Calculated properties

* LiAuGe [F-43m]: r²SCAN with spin-orbit coupling r2SCAN mean spin splitting at E_F 272 meV
* HfNb2BiH [Ama2]: r²SCAN with spin-orbit coupling r2SCAN mean spin splitting at E_F 22 meV
* HfSiTe (hafnium silicon telluride) [P4/nmm]: symmetry alone (an inversion centre) r2SCAN mean spin splitting at E_F 0.000 meV